Computed values

Calculations on the (001) surface of FeB (Cmcm) (ending in FeB over FeB) with r2SCAN yield a mean in-plane tensile surface stress of 3.6 N/m. Calculations on the (210) surface of BaPtAs (P213) (ending in Pt over Pt and BaAs) with r2SCAN+rVV10 yield a mean in-plane tensile surface stress of 0.8 N/m. With r2SCAN, we obtain for AgZr2 (101) (I4/mmm) (half a plane of Ag termination above Zr) a mean in-plane tensile surface stress of 2.3 N/m. Calculations on SnSrBa2Se4 (111) (P2/m) (SnSrBa2Se4 termination above SnSrBa2Se4) with r2SCAN+rVV10 yield a mean in-plane tensile surface stress of 0.3 N/m. Calculations on InHg2AgS4 (101) (I-42m) (half a plane of Ag termination above S) with r2SCAN+rVV10 yield a mean in-plane tensile surface stress of -0.2 N/m. Calculations on PtRuY2 (102) (P4/mmm) (PtRuY2 termination above PtRuY2) with r2SCAN yield a mean in-plane tensile surface stress of 2.2 N/m. Calculations on Ruddlesden–Popper Ru2Sr3O7 (001) (Ccce) (2 O termination above Sr3Ru2O3) with r2SCAN yield a mean in-plane tensile surface stress of 0.4 N/m. Calculations on marcasite FeTe2 (010) (Te termination above Fe) with r2SCAN yield a mean in-plane tensile surface stress of 0.7 N/m. Calculations on AlW2TiC2 (10-10) (P6_3/mmc) (0.5 Al (out of TiAl) termination above W (out of WC), C (out of WC), TiAl0.5 (out of TiAl) and WC) with r2SCAN yield a mean in-plane tensile surface stress of 1.6 N/m. Calculations on VBiPbO5 (11-1) (C2/m) (Pb termination above O) with r2SCAN yield a mean in-plane tensile surface stress of 0.8 N/m. With r2SCAN+rVV10, we obtain for In3AgSb2Te2 (001) (P-4m2) (half a plane of Ag termination above Te) a mean in-plane tensile surface stress of 0.3 N/m. With r2SCAN, we obtain for In4PtRh (001) (P4/mmm) (half a plane of Pt termination above 2 In) a mean in-plane tensile surface stress of 0.2 N/m.